Calculated properties

With r²SCAN, we obtain for orthorhombic B3FeMn [No. 63] a constant-volume heat capacity at 50 K of 5.0 J/(mol K), a constant-volume heat capacity at 100 K of 25.5 J/(mol K), a constant-volume heat capacity at 200 K of 60.5 J/(mol K), a constant-volume heat capacity at 298 K of 83.5 J/(mol K), a constant-volume heat capacity at 600 K of 110.5 J/(mol K) and a constant-volume heat capacity at 1000 K of 119.5 J/(mol K).
With r²SCAN, we obtain for rhombohedral Rh4Zr3 [No. 148] a constant-volume heat capacity at 50 K of 61.6 J/(mol K), a constant-volume heat capacity at 100 K of 124.6 J/(mol K), a constant-volume heat capacity at 200 K of 159.6 J/(mol K), a constant-volume heat capacity at 298 K of 167.3 J/(mol K), a constant-volume heat capacity at 600 K of 172.9 J/(mol K) and a constant-volume heat capacity at 1000 K of 173.6 J/(mol K).
With r2SCAN+rVV10, we obtain for Sn5Se7 [C2/m] a constant-volume heat capacity at 50 K of 143 J/(mol K), a constant-volume heat capacity at 100 K of 236 J/(mol K), a constant-volume heat capacity at 200 K of 281 J/(mol K), a constant-volume heat capacity at 298 K of 290 J/(mol K), a constant-volume heat capacity at 600 K of 298 J/(mol K) and a constant-volume heat capacity at 1000 K of 299 J/(mol K).
With r2SCAN+U+rVV10, we obtain for orthorhombic Cl5Mn2Rb [No. 63] a constant-volume heat capacity at 50 K of 73.6 J/(mol K), a constant-volume heat capacity at 100 K of 139.2 J/(mol K), a constant-volume heat capacity at 200 K of 180.0 J/(mol K), a constant-volume heat capacity at 298 K of 190.4 J/(mol K), a constant-volume heat capacity at 600 K of 196.8 J/(mol K) and a constant-volume heat capacity at 1000 K of 198.4 J/(mol K).
With r²SCAN, we obtain for orthorhombic Fe3O3S2Sr2 [No. 55] a constant-volume heat capacity at 50 K of 52 J/(mol K), a constant-volume heat capacity at 100 K of 126 J/(mol K), a constant-volume heat capacity at 200 K of 195 J/(mol K), a constant-volume heat capacity at 298 K of 221 J/(mol K), a constant-volume heat capacity at 600 K of 241 J/(mol K) and a constant-volume heat capacity at 1000 K of 246 J/(mol K).
Calculations on LiIO3 [P63] with r²SCAN yield a constant-volume heat capacity at 50 K of 19.0 J/(mol K), a constant-volume heat capacity at 100 K of 45.0 J/(mol K), a constant-volume heat capacity at 200 K of 78.5 J/(mol K), a constant-volume heat capacity at 298 K of 96.0 J/(mol K), a constant-volume heat capacity at 600 K of 115.0 J/(mol K) and a constant-volume heat capacity at 1000 K of 121.0 J/(mol K). When LiIO3 (P63) is measured, the heat capacity is 106 J/(mol K) (hexagonal).
With r2SCAN+rVV10, we obtain for orthorhombic ordered Hg0.25Zn0.75Se [No. 31] a constant-volume heat capacity at 50 K of 19.0 J/(mol K), a constant-volume heat capacity at 100 K of 34.8 J/(mol K), a constant-volume heat capacity at 200 K of 45.0 J/(mol K), a constant-volume heat capacity at 298 K of 47.6 J/(mol K), a constant-volume heat capacity at 600 K of 49.2 J/(mol K) and a constant-volume heat capacity at 1000 K of 49.6 J/(mol K).
Calculations on tetragonal Fe3O8Sr2Y [No. 123] with r2SCAN+U yield a constant-volume heat capacity at 50 K of 45 J/(mol K), a constant-volume heat capacity at 100 K of 129 J/(mol K), a constant-volume heat capacity at 200 K of 234 J/(mol K), a constant-volume heat capacity at 298 K of 283 J/(mol K), a constant-volume heat capacity at 600 K of 329 J/(mol K) and a constant-volume heat capacity at 1000 K of 342 J/(mol K).